Calculated properties

r²SCAN+rVV10 gives SnTe₂ (tin ditelluride) (I4/mmm) a unit cell volume of 378.4 Å³, a number of formula units Z of 4 and a volume per atom of 31.53 Å³.
DFT (PBEsol) predicts that Y₄HfRu (P4/mmm) has a unit cell volume of 155.3 Å³ and a number of atoms in the cell of 6.
r²SCAN+rVV10 gives Cr₂Se₃ (chromium(III) selenide) (P6₃/mcm) a unit cell volume (10 atoms) of 190.4 Å³.
PET-OMat-S (machine-learned potential) gives ZrTi2NiSi4 (Pm) a unit cell volume of 125.2 Å³, a number of formula units Z of 1 and a volume per atom of 15.65 Å³.
DFT (PBEsol) gives Ga2AlTe4 (I-42m) a unit cell volume of 431.5 Å³ and a number of atoms in the cell of 14.
DFT (PBEsol) gives ScW₂Si₂ (P4/mbm) a unit cell volume (10 atoms) of 151.1 Å³.
PET-OMat-S (machine-learned potential) gives Ge5Sn (Imm2) a unit cell volume (12 atoms) of 311.0 Å³ and a volume per atom of 25.92 Å³.
MACE-MPA-0 (machine-learned potential) predicts that InSe (indium monoselenide) (I4/mcm) has a unit cell volume (Z = 8) of 468.9 Å³ and a volume per atom of 29.30 Å³.
DFT (PBEsol) predicts that AgGaTe₂ (silver gallium telluride) (R3̄m) has a unit cell volume (hexagonal axes, Z = 3) of 285.9 Å³.
r²SCAN+rVV10 predicts that Cu₃AlP₂ (I4̄2d) has a unit cell volume (Z = 4) of 339.6 Å³.
PET-MAD-S 1.6 (machine-learned potential) predicts that HfMoPt₄ (Pmmm) has a unit cell volume (6 atoms) of 95.70 Å³.
r2SCAN meta-GGA predicts that LaLuAl₂O₆ (P2₁/m) has a unit cell volume of 210.0 Å³, a number of atoms in the cell of 20 and a volume per atom of 10.50 Å³.
r²SCAN+U predicts that CaAgCoF₆ (P2₁2₁2₁) has a unit cell volume of 487.8 Å³ and a number of formula units Z of 4.
DFT-LDA predicts that SnS2 (I4/mcm) has a unit cell volume (Z = 4) of 252.4 Å³.
r2SCAN meta-GGA gives ZrTi2O6 (P1) a unit cell volume (Z = 4) of 392.8 Å³ and a volume per atom of 10.91 Å³.
r²SCAN+U predicts that LiVTc₂O₆ (P1) has a unit cell volume of 102.5 Å³, a number of formula units Z of 1 and a volume per atom of 10.25 Å³.